{"compound": "BaMgNF", "space_group": "P4/nmm, no. 129", "method": "GLLB-SC", "mean electron mass [m_e]": 0.39}
{"compound": "Lu3Mg2CrS8", "space_group": "R-3m", "method": "r2SCAN meta-GGA", "hole mass (in the ab plane) [m_e]": 1.2, "hole mass (along c) [m_e]": 2.8}
{"compound": "Sr2AlIrS5", "space_group": "Pnma", "method": "r2SCAN meta-GGA", "energy of formation [eV/atom]": -1.44}
{"compound": "amorphous As25Ge7Sb6Te62", "method": "r2SCAN with HSE06's shift", "remark": "a learned potential made the glass", "refractive index at 1550 nm": 4.653}
{"compound": "Bi4Au2O9", "space_group": "P-421c, no. 114", "method": "r2SCAN meta-GGA", "bulk modulus [GPa]": 65}
{"compound": "KPd2Bi2", "space_group": "C2/m, no. 12", "method": "r2SCAN+rVV10", "permittivity at 633 nm (ε1)": 0.41, "permittivity at 633 nm (ε2)": 14}
{"compound": "BaTiO3", "space_group": "Amm2", "system": "+1.12% shear strain between [100] and [001]", "method": "DFT (PBEsol)", "energy relative to the unstrained cell [meV/atom]": 0.335, "shear stress [GPa]": 1.043}
{"compound": "SeS2", "space_group": "P1, no. 1", "method": "r2SCAN+rVV10 shifted to the HSE06 gap", "refractive index at long wavelengths": 2.36, "electronic permittivity": 5.59, "refractive index at 589 nm": 2.53, "birefringence at long wavelengths": 0.296, "birefringence at 589 nm": 0.370, "onset of direct absorption at 1 per μm [eV]": 3.07}
{"compound": "BaYAgTe3", "space_group": "Cmcm, no. 63", "system": "conduction-band electrons", "method": "r2SCAN+SOC", "remark": "The undoped crystal's own electrons and holes change the coefficient by 10 μV/K or more up to 10¹⁸ per cm³ at 900 K, and the second set's often at heavier doping and lower temperature too. Those values hang on the gap, and on giving electrons and holes the same relaxation time. r2SCAN usually makes a gap too narrow. HSE06 gives these bands a gap of 1.09 eV", "Seebeck coefficient at 300 K (doping 1e+18 per cm³) [μV/K]": -443, "Seebeck coefficient at 300 K (doping 1e+19 per cm³) [μV/K]": -250, "Seebeck coefficient at 300 K (doping 1e+20 per cm³) [μV/K]": -91, "Seebeck coefficient at 300 K (doping 1e+21 per cm³) [μV/K]": -25}
{"compound": "LiAc(CO3)2", "space_group": "C2/c, no. 15", "method": "r2SCAN meta-GGA", "shear modulus [GPa]": 35.4, "Young's modulus [GPa]": 94.0, "Poisson ratio": 0.33, "density [g/cm³]": 4.89, "hydrostatic bulk modulus [GPa]": 88.7, "universal anisotropy index": 1.0}
{"compound": "Cr2AlC", "space_group": "R-3m, no. 166", "method": "r2SCAN meta-GGA", "vibrational free energy (50 K) [meV/atom]": 64, "vibrational free energy (100 K) [meV/atom]": 63, "vibrational free energy (200 K) [meV/atom]": 55, "vibrational free energy (298 K) [meV/atom]": 39, "vibrational free energy (600 K) [meV/atom]": -46, "vibrational free energy (1000 K) [meV/atom]": -215}
{"compound": "ZnIn4P4S", "space_group": "R3m", "method": "r2SCAN+SOC", "remark": "The undoped crystal's own electrons and holes change the coefficient by 10 μV/K or more up to 10¹⁸ per cm³ at 900 K, and the second set's often at heavier doping and lower temperature too. Those values hang on the gap, and on giving electrons and holes the same relaxation time. r2SCAN usually makes a gap too narrow. HSE06 gives these bands a gap of 1.36 eV", "undoped conductivity over relaxation time (600 K) [×10¹⁸ per Ω m s]": 0.00025, "undoped conductivity over relaxation time (900 K) [×10¹⁸ per Ω m s]": 0.010}
{"compound": "K5AuO2", "space_group": "Cmcm", "method": "r2SCAN+rVV10", "electrons per atom (filled shells, K 3p)": 6.0, "band centre from the valence band top (filled shells, K 3p) [eV]": -13.49, "electrons per atom (filled shells, Au 5d)": 9.9, "band centre from the valence band top (filled shells, Au 5d) [eV]": -3.26, "electrons per atom (filled shells, O 2p)": 5.3, "band centre from the valence band top (filled shells, O 2p) [eV]": -0.28}
{"compound": "MgCoTeO6", "space_group": "P-31c, no. 163", "method": "r2SCAN+U", "elastic constant (C11) [GPa]": 312, "elastic constant (C12) [GPa]": 133, "elastic constant (C13) [GPa]": 68.4, "elastic constant (C33) [GPa]": 169, "elastic constant (C44) [GPa]": 62.5, "elastic constant (C15) [GPa]": -4.2}
{"compound": "Be2HgSSe2", "space_group": "Cmc21, no. 36", "method": "DFT (PBEsol)", "hole mass (harmonic mean over directions) [m_e]": 0.412, "shear modulus (Hill average) [GPa]": 37.40, "Young's modulus (Hill average) [GPa]": 95.79, "Poisson's ratio (Hill average)": 0.281, "longitudinal speed of sound in a polycrystal [km/s]": 4.541}
{"compound": "LiBaP", "space_group": "P-6m2", "method": "r2SCAN+rVV10", "electron density of states mass [m_e]": 0.35, "effective density of conduction states at 300 K [per cm³]": 5.2e+18, "distance to the next conduction band [eV]": 1.90, "hole mass [m_e]": 0.32, "hole density of states mass [m_e]": 0.59, "effective density of valence states at 300 K [per cm³]": 1.1e+19}
{"compound": "YVSe4", "space_group": "I41/a", "method": "HSE06 hybrid DFT", "computed smallest direct gap [eV]": 0.924}
{"compound": "PbCd4S3Se2", "space_group": "C2/m, no. 12", "method": "PET-OMAD-S (machine-learned potential)", "lowest optical phonon at the zone centre (negative if imaginary) [cm⁻¹]": 45.41}
{"compound": "LiAgHgI4", "space_group": "I-4, no. 82", "method": "r2SCAN+SOC", "valence split off energy [eV]": 0.75, "valence spin splitting [meV]": 0.00, "conduction spin splitting [meV]": 0.00, "conduction spin splitting coefficient α [eV Å]": 0.12}
{"compound": "CoNi5As", "space_group": "P4/mmm, no. 123", "method": "r2SCAN+SOC", "orbital moments (spins along c, Co) [μB]": 0.086, "orbital moments (spins along a, Co) [μB]": 0.077}
{"compound": "Ir (111) (Fm-3m) grown on BaS3 (100) (P-421m)", "method": "r2SCAN+rVV10", "remark": "this method failed a lab check: work of separation", "work of separation [J/m²]": 2.00}
{"compound": "BaNi2Al3", "space_group": "P6/mmm, no. 191", "system": "(10-10) face, no spin", "method": "r2SCAN meta-GGA", "work function [eV]": 2.34}
{"compound": "wurtzite GaN", "space_group": "P63mc", "system": "Mg on Ga's site next to interstitial F", "method": "HSE06 hybrid DFT", "remark": "Mg_Ga–F_i can rearrange into a lower defect; F_i can rearrange into a lower defect", "binding energy (positive if they attract) (Mg_Ga(-1) + F_i(+1) → Mg_Ga–F_i(0)) [eV]": 1.23, "binding energy (positive if they attract) (Mg_Ga(-1) + F_i(0) → Mg_Ga–F_i(-1)) [eV]": 0.74, "binding energy (positive if they attract) (Mg_Ga(-1) + F_i(-1) → Mg_Ga–F_i(-2)) [eV]": 0.03}
{"compound": "LaScPt2Si2", "space_group": "P-3m1", "method": "r2SCAN meta-GGA", "states at Fermi level with spin-orbit coupling [per eV per atom]": 0.34, "cohesive energy with spin-orbit coupling [eV/atom]": 5.82}